First-principles data

DFT-PBEsol gives LaYGeN2O2 (P3m1) a volume of the unit cell of 116.5 Å³ and a number of formula units Z of 1.

PET-OMAD-S (machine-learned potential) predicts that orthorhombic SiSeS (I2_12_12_1, No. 24) has a unit cell volume of 283.4 Å³ and a number of formula units Z of 4.